Formula & Space group & Case & Functional & Mean lattice thermal conductivity at 300 K by the Boltzmann equation in r2SCAN, with one element's mass changed [W/(m K)] & Lattice thermal conductivity in its best direction at 300 K by the Boltzmann equation in r2SCAN, with one element's mass changed [W/(m K)] & Lattice thermal conductivity in its worst direction at 300 K by the Boltzmann equation in r2SCAN, with one element's mass changed [W/(m K)] & Ratio of the best direction's lattice thermal conductivity to the worst's at 300 K by the Boltzmann equation in r2SCAN, with one element's mass changed & Mean lattice thermal conductivity with one isotope of each element at 300 K by the Boltzmann equation in r2SCAN, with one element's mass changed [W/(m K)] & Mean width of the phonons, as a share of their frequency, at 300 K by the Boltzmann equation in r2SCAN, with one element's mass changed [%] \\
\hline
ordered MgTe0.5Se0.5 & R3m, No. 160 & temperature: 300, mass of: Mg, mass: 112.4 & Boltzmann equation in r2SCAN+rVV10, with Mg's mass set to 112.4 & 7.27 & 7.54 & 6.73 & 1.12 & 7.59 & 1.27 \\
LiAgGa2S4 & I-4 & temperature: 300, mass of: Li, mass: 63.5 & Boltzmann equation in r2SCAN, with Li's mass set to 63.5 & 3.01 & 3.10 & 2.82 & 1.10 & 3.04 & 2.12 \\
NdHfSbO6 & P312, No. 149 & temperature: 300, grain: 20, mass of: Nd, mass: 45.0 & Boltzmann equation in r2SCAN, with Nd's mass set to 45 & 7.87 & 8.80 & 6.02 & 1.46 & 7.91 & 1.41 \\
HgCd4S5 & I-4m2 & temperature: 300, mass of: Hg, mass: 112.4 & Boltzmann equation in r2SCAN, with Hg's mass set to 112.4 & 3.10 & 3.40 & 2.49 & 1.37 & 3.16 & 2.06 \\